Within r2SCAN, Nb2N3 (Immm) is found to have a unit cell volume (Z = 2) of 120.6 Å³ and a volume per atom of 12.06 Å³.
Within PBE, C15 Pt2La is found to have a unit cell volume of 486.8 Å³ and a number of atoms in the cell of 24.
Within r2SCAN, Ga2TlClF6 (Pc) is found to have a unit cell volume of 304.6 Å³, a number of formula units Z of 2 and a volume per atom of 15.23 Å³.
InSbS3 (Pmn2_1) was studied in rVV10, where its unit cell volume (20 atoms) equals 507.8 Å³ and its volume per atom equals 25.39 Å³.
Mn4CrC3 (Cmcm) was studied in PBEsol, where its unit cell volume equals 275.5 Å³ and its number of formula units Z equals 4.
β-Ga2O3 (C2/m) was studied in optB86b-vdW, where its unit cell volume (Z = 4) equals 215.0 Å³.
TaTiC2 (I4_1/amd) was studied in r2SCAN, where its unit cell volume equals 170.2 Å³ and its number of formula units Z equals 4.
Within r²SCAN+rVV10, C5H6AgNO3 (P2_1/c) is found to have a unit cell volume of 583.0 Å³ and a number of formula units Z of 4.
Na2LiSb (Fm-3m) was studied in HSE06, where its unit cell volume (Z = 4) equals 390.3 Å³.
Within PBEsol, CoHf4P (P4/mcc) is found to have a unit cell volume of 208.4 Å³, a number of atoms in the cell of 12 and a volume per atom of 17.36 Å³.
MgCdGa4O8 (F-43m) was studied in r2SCAN, where its unit cell volume equals 611.3 Å³ and its number of formula units Z equals 4.
CdMg7 (P-6m2) was studied in r2SCAN, where its unit cell volume equals 175.9 Å³, its number of formula units Z equals 1 and its volume per atom equals 21.99 Å³.